According to vdW-DF-C09, ordered Si0.5Ge0.5O2 (Cmmm) has a unit cell volume (12 atoms) of 105.7 Å³.
According to DFT (PBEsol), La2PdPt (Amm2) has a unit cell volume of 195.4 Å³ and a number of atoms in the cell of 8.
According to r2SCAN+rVV10, In6AlN7 (C2/m) has a unit cell volume (28 atoms) of 334.7 Å³.
According to MACE-MPA-0 (machine-learned potential), ScHfRuCu (F-43m) has a unit cell volume of 271.2 Å³, a number of atoms in the cell of 16 and a volume per atom of 16.95 Å³.
At the DFT (r2SCAN) level, PrIr4Ga (P-6m2) shows a unit cell volume of 105.6 Å³ and a number of formula units Z of 1.
At the DFT (PBE) level, skutterudite LaOs4P12 shows a unit cell volume (Z = 2) of 539.2 Å³ and a volume per atom of 15.86 Å³.
At the r2SCAN+rVV10 level, CsAlSbI7 (P3m1) shows a unit cell volume of 441.6 Å³ and a number of formula units Z of 1.
At the HISS level, HfTaPdSb3 (I212121) shows a unit cell volume (24 atoms) of 501.2 Å³.
According to DFT (PBEsol), SrTiNiAs2 (C2) has a unit cell volume (Z = 6) of 589.4 Å³.
At the GFN1-xTB (tight binding) level, ordered Sn0.75Si0.25 (P-4m2) shows a unit cell volume of 122.5 Å³ and a number of atoms in the cell of 4.
According to SevenNet-l3i5 (machine-learned potential), W2B (I4/mcm) has a unit cell volume of 149.9 Å³ and a number of formula units Z of 4.
According to DFT (r2SCAN), Cd4SeSPo2 (I-4) has a unit cell volume of 515.9 Å³, a number of formula units Z of 2 and a volume per atom of 32.24 Å³.
According to MACE-MPA-0 (machine-learned potential), Ni2RuAl4 (R3m) has a unit cell volume (hexagonal axes) of 289.4 Å³, a number of formula units Z of 3 and a volume per atom of 13.78 Å³.
According to r2SCAN+rVV10, CuSbTe (C2/m) has a unit cell volume of 335.9 Å³ and a number of atoms in the cell of 12.
At the r2SCAN+rVV10 level, Rb2Sr2US6 (C2/m) shows a unit cell volume of 690.6 Å³ and a number of formula units Z of 2.
At the PET-OMAD-S (machine-learned potential) level, LaCdGe (P63mc) shows a unit cell volume (Z = 2) of 150.4 Å³.
At the r2SCAN+rVV10 level, C32H18F4 (P-1) shows a unit cell volume of 514.6 Å³ and a number of atoms in the cell of 54.
According to HSE06+D3, As4O2Se3S (Cm) has a unit cell volume of 413.8 Å³, a number of formula units Z of 2 and a volume per atom of 20.69 Å³.
According to MACE-MPA-0 (machine-learned potential), YPt (P63/mmc) has a unit cell volume (Z = 2) of 96.55 Å³.
At the hybrid DFT (HSE06) level, K2Rb3AuO2Te (Pmm2) shows a unit cell volume of 294.0 Å³ and a number of formula units Z of 1.
At the PET-OMat-S (machine-learned potential) level, TiV3Sn2Ge2 (P3m1) shows a unit cell volume (8 atoms) of 144.5 Å³.
According to DFT (r2SCAN), Y3PTe2 (P-3m1) has a unit cell volume of 162.5 Å³, a number of formula units Z of 1 and a volume per atom of 27.09 Å³.
According to rVV10, MnZnS2 (P-4m2) has a unit cell volume (Z = 1) of 80.72 Å³ and a volume per atom of 20.18 Å³.
At the hybrid DFT (HSE06) level, BaGeWN4 (I-4) shows a unit cell volume (14 atoms) of 256.8 Å³.
At the DFT (PBEsol) level, Gd3GaO (Pm-3m) (remark: not the ground state) shows a unit cell volume (5 atoms) of 103.7 Å³.
At the r2SCAN+rVV10 level, In2Sn17 (P-1) shows a unit cell volume of 511.5 Å³ and a number of atoms in the cell of 19.
According to DFT (PBE), Mn2Au (I4/mmm) has a unit cell volume of 90.78 Å³ and a number of atoms in the cell of 6.
At the optB86b-vdW level, Cs2ZnGe3S8 (P21/c) (remark: it relaxed far from the starting structure) shows a unit cell volume (Z = 4) of 1513 Å³.
According to r2SCAN+rVV10, Pb7Bi4Se13 (C2/m) has a unit cell volume (Z = 2) of 1398 Å³.
According to MS0, Al5PAsSb3 (Imm2) has a unit cell volume of 527.0 Å³ and a number of formula units Z of 2.
At the DFT (r2SCAN) level, LaNbN2 (P63/mmc) shows a unit cell volume (Z = 2) of 107.8 Å³ and a volume per atom of 13.47 Å³.
At the hybrid DFT (HSE06) level, TaRu2Cu (I-4m2) shows a unit cell volume (Z = 2) of 111.9 Å³.